Simulation summary

With r2SCAN+rVV10, we obtain for CsVS₂ (C2/c) a mean force-constant self-term for Cs of 28 N/m, a mean force-constant self-term for V of 312 N/m and a mean force-constant self-term for S of 147 N/m.

Calculations on MgSc₂Se₄ spinel with DFT (r2SCAN) yield a mean force-constant self-term for Mg of 88 N/m, a mean force-constant self-term for Sc of 116 N/m and a mean force-constant self-term for Se of 106 N/m.

With DFT (r2SCAN), we obtain for Li2Sr6Cr2ON8 (P-1) a mean force-constant self-term for Li of 85 N/m, a mean force-constant self-term for Sr of 115 N/m, a mean force-constant self-term for Cr of 742 N/m, a mean force-constant self-term for O of 105 N/m and a mean force-constant self-term for N of 219 N/m.

Calculations on β-K₂Hg₃Ge₂S₈ with r2SCAN+rVV10 yield a mean force-constant self-term for K of 30 N/m, a mean force-constant self-term for Hg of 112 N/m, a mean force-constant self-term for Ge of 266 N/m and a mean force-constant self-term for S of 130 N/m.

Calculations on BaCaFeN₂ (C2/m) with DFT (r2SCAN) yield a mean force-constant self-term for Ba of 94 N/m, a mean force-constant self-term for Ca of 108 N/m, a mean force-constant self-term for Fe of 266 N/m and a mean force-constant self-term for N of 155 N/m.

With r2SCAN+U, we obtain for Mn₃O₄ (Pbcm) a mean force-constant self-term for Mn of 239 N/m and a mean force-constant self-term for O of 181 N/m.

With r2SCAN+rVV10, we obtain for ScPSe₂S₂ (P1̄) a mean force-constant self-term for Sc of 123 N/m, a mean force-constant self-term for P of 335 N/m, a mean force-constant self-term for Se of 129 N/m and a mean force-constant self-term for S of 155 N/m.

Calculations on MgScRhO₄ (Imma) with DFT (r2SCAN) yield a mean force-constant self-term for Mg of 183 N/m, a mean force-constant self-term for Sc of 256 N/m, a mean force-constant self-term for Rh of 462 N/m and a mean force-constant self-term for O of 220 N/m.

Calculations on CoPdO₂ delafossite with r2SCAN+U yield a mean force-constant self-term for Co of 533 N/m, a mean force-constant self-term for Pd of 242 N/m and a mean force-constant self-term for O of 338 N/m.

Calculations on YMoN₃ (C2/c) with DFT (r2SCAN) yield a mean force-constant self-term for Y of 175 N/m, a mean force-constant self-term for Mo of 719 N/m and a mean force-constant self-term for N of 266 N/m.

Calculations on Ni₈GeSi₇ (P1̄) with DFT (r2SCAN) yield a mean force-constant self-term for Ni of 172 N/m, a mean force-constant self-term for Ge of 177 N/m and a mean force-constant self-term for Si of 169 N/m.

Calculations on Ag₂HgGeSeS₃ (Cm) with DFT (r2SCAN) yield a mean force-constant self-term for Ag of 47 N/m, a mean force-constant self-term for Hg of 58 N/m, a mean force-constant self-term for Ge of 220 N/m, a mean force-constant self-term for Se of 117 N/m and a mean force-constant self-term for S of 128 N/m.

Calculations on Zr₃AlC₂ MAX phase with DFT (r2SCAN) yield a mean force-constant self-term for Zr of 256 N/m, a mean force-constant self-term for Al of 62 N/m and a mean force-constant self-term for C of 211 N/m.

With DFT (r2SCAN), we obtain for CoPt7 (Fm-3m) a mean force-constant self-term for Co of 91 N/m and a mean force-constant self-term for Pt of 188 N/m.

Calculations on Ag₆GeO₄(SeO₄) (I4₁/amd) with DFT (r2SCAN) yield a mean force-constant self-term for Ag of 85 N/m, a mean force-constant self-term for Ge of 521 N/m, a mean force-constant self-term for Se of 878 N/m and a mean force-constant self-term for O of 226 N/m.

Calculations on Cu₂ZnGeTeS₃ (Cm) with DFT (r2SCAN) yield a mean force-constant self-term for Cu of 65 N/m, a mean force-constant self-term for Zn of 91 N/m, a mean force-constant self-term for Ge of 200 N/m, a mean force-constant self-term for Te of 149 N/m and a mean force-constant self-term for S of 143 N/m.

With DFT (r2SCAN), we obtain for CaVOS₂ (C2/m) a mean force-constant self-term for Ca of 96 N/m, a mean force-constant self-term for V of 165 N/m, a mean force-constant self-term for O of 183 N/m and a mean force-constant self-term for S of 111 N/m.

Calculations on MgRuO₄ (Pnc2) with DFT (r2SCAN) yield a mean force-constant self-term for Mg of 150 N/m, a mean force-constant self-term for Ru of 520 N/m and a mean force-constant self-term for O of 203 N/m.

With r2SCAN+U, we obtain for BaNiIrO₆ (P312) a mean force-constant self-term for Ba of 82 N/m, a mean force-constant self-term for Ni of 516 N/m, a mean force-constant self-term for Ir of 700 N/m and a mean force-constant self-term for O of 223 N/m.

With r2SCAN+rVV10, we obtain for Rb₄HgBi₂ (R3̄m) a mean force-constant self-term for Rb of 19 N/m, a mean force-constant self-term for Hg of 80 N/m and a mean force-constant self-term for Bi of 61 N/m.

Calculations on Tl₂PdCl₆ (Fm3̄m) with r2SCAN+rVV10 yield a mean force-constant self-term for Tl of 19 N/m, a mean force-constant self-term for Pd of 373 N/m and a mean force-constant self-term for Cl of 82 N/m.

Calculations on anti-K2NiF4-type K₄OBr₂ with r2SCAN+rVV10 yield a mean force-constant self-term for K of 37 N/m, a mean force-constant self-term for O of 85 N/m and a mean force-constant self-term for Br of 22 N/m.

Calculations on CaCu₃Sn₄O₁₂ (Im3̄) with DFT (r2SCAN) yield a mean force-constant self-term for Ca of 70 N/m, a mean force-constant self-term for Cu of 210 N/m, a mean force-constant self-term for Sn of 421 N/m and a mean force-constant self-term for O of 216 N/m.

With DFT (r2SCAN), we obtain for Au₃P₁₁ (Cm) a mean force-constant self-term for Au of 67 N/m and a mean force-constant self-term for P of 202 N/m.